crystal  space group  method  bulk resistivity times mean free path along the axis where the product is largest [×10⁻¹⁶ Ω m²]  degree of spin polarization of the current [%]
tetragonal EuNi9Si2  I4_1/amd, tetragonal  r2SCAN  16.7  -25